Calculated properties

HSE06 gives TiSnS$_3$Se in C2/m, No. 12 a unit cell volume (Z = 4) of 541.6 Å³.
r2SCAN gives Pd$_2$GeAs in P$\bar{6}$m2, No. 187 a volume of the unit cell (Z = 1) of 68.32 Å³.
r²SCAN+rVV10 gives Hf$_4$Ni$_4$BiSb$_3$ in Pmm2, No. 25 a unit-cell volume of 251.1 Å³ and a number of formula units Z of 1.
r2SCAN gives Zn$_3$Al in P6$_3$/mmc, No. 194 a unit cell volume of 119.2 Å³ and a number of formula units Z of 2.
MACE-MPA-0 (machine-learned potential) predicts that MnFe in P4/mmm, No. 123 has a volume of the unit cell of 21.53 Å³ and a number of formula units Z of 1.
r2SCAN gives Ca$_3$AsN in Pnma, No. 62 a conventional cell volume (Z = 4) of 426.4 Å³ and a volume per atom of 21.32 Å³.
r2SCAN predicts that RhPt$_6$Ag$_3$ in P3m1, No. 156 has a conventional cell volume of 156.8 Å³, a number of atoms in the cell of 10 and a volume per atom of 15.68 Å³.
MACE-MPA-0 (machine-learned potential) predicts that MnFePd in Fmm2, No. 42 has a volume of the conventional unit cell (Z = 4) of 165.3 Å³.